DFT-r2SCAN run on LaNi2P2 (I4/mmm, #139), (101) surface, top layer P, then Ni finished: shift of the outer P atoms toward the vacuum, relative to the slab midplane = -0.05 Å
r2SCAN+rVV10 run on AlScTe3 (Ama2, #40), (010) surface, top layer Te, then Te and Al finished: shift of the outer Te atoms toward the vacuum, relative to the slab midplane = 0.02 Å